r²SCAN gives stishovite (silicon dioxide) in P42/mnm, tetragonal a magnetic moment of 0.00 μB per formula unit. r²SCAN gives NaPaAs2O8 in I-4, tetragonal a magnetic moment of 0.00 μB per formula unit. r²SCAN+rVV10 gives AlTeF7 in C2/m a magnetic moment of 0.00 μB per formula unit. HSEsol predicts that Rh8CrK7Rb16Cl48 in P1, triclinic (remark: the magnetic order is undecided) has a magnetic moment of 3.00 μB per formula unit. r²SCAN+U predicts that Co2AgO4 in Pbcm, orthorhombic has a magnetic moment of 0.00 μB per formula unit. r²SCAN predicts that VCo2B6 in P6/mmm has a magnetic moment of 0.00 μB per formula unit. r²SCAN gives InAu4Ag4 in C2/m, monoclinic a magnetic moment of 0.00 μB per formula unit. r²SCAN+U+rVV10 gives MgNi2O4 in I41/amd a magnetic moment of 2.00 μB per formula unit. r²SCAN+rVV10 gives Sr4ONH2 in R-3m, rhombohedral (remark: the magnetic order is undecided) a magnetic moment of 0.98 μB per formula unit. LDA gives CuNpCsS3 in Cmcm, orthorhombic a magnetic moment of 3.0 μB per formula unit. LDA gives GaMn in P213, cubic (remark: another spin order may be lower) a magnetic moment of 2.97 μB per formula unit. r²SCAN predicts that Ni2Y5Sb in I4/mcm, tetragonal has a magnetic moment of 0.00 μB per formula unit. LDA+U gives Sn2PtEuSi in I4mm, tetragonal (remark: another spin order may be lower) a magnetic moment of 6.99 μB per formula unit. r²SCAN+rVV10 predicts that CuKSbCl6 in P1, triclinic has a magnetic moment of 0.00 μB per formula unit. r²SCAN gives Cr3WSr4O12 in P4/mmm, tetragonal (remark: another spin order may be lower) a magnetic moment of 2.18 μB per formula unit. HSE predicts that VSi3C4 in Cm, monoclinic (remark: another spin order may be lower) has a magnetic moment of 1.00 μB per formula unit. r²SCAN+rVV10 predicts that SnCdCu2Te4 in Pmn21, orthorhombic has a magnetic moment of 0.00 μB per formula unit. r²SCAN gives Rb3Fr2F6 in C2/m, monoclinic a magnetic moment of 1.00 μB per formula unit. r²SCAN predicts that Na2PtSe2 in Cmc21 has a magnetic moment of 0.00 μB per formula unit. r²SCAN predicts that CuAu-I-type MnPt (remark: not the ground state) has a magnetic moment of 4.43 μB per formula unit. r²SCAN+U predicts that CoMnO3 in R3c has a magnetic moment of 0.00 μB per formula unit. GGA-PBE gives TmAuIn in P-62m (remark: 4f moments left out) a magnetic moment of 0.00 μB per formula unit. GGA-PBEsol gives Ta3VCrN5 in R3m (remark: another spin order may be lower) a magnetic moment of 2.12 μB per formula unit. r²SCAN predicts that HfPuK2O6 in Fm-3m, cubic has a magnetic moment of 0.00 μB per formula unit. r²SCAN gives Pb6Y2Li in Fm-3m, cubic a magnetic moment of 0.00 μB per formula unit. r²SCAN+rVV10 gives Be3TiN3 in P-6m2 (remark: the magnetic order is undecided) a magnetic moment of 0.96 μB per formula unit. r²SCAN gives MnCu3Se4 in P-43m, cubic a magnetic moment of 2.0 μB per formula unit. r²SCAN predicts that ZnTaTi in P4/nmm, tetragonal has a magnetic moment of 0.00 μB per formula unit. r²SCAN+rVV10 predicts that PdCs2Sb2 in Cmcm, orthorhombic has a magnetic moment of 0.00 μB per formula unit. GGA-PBE gives FeCo3 in P4/mmm a magnetic moment of 7.55 μB per formula unit. r²SCAN gives CoMoTa in I4mm, tetragonal (remark: another spin order may be lower) a magnetic moment of 2.22 μB per formula unit. r²SCAN gives CaV2O5 in Pmmn a magnetic moment of 0.00 μB per formula unit.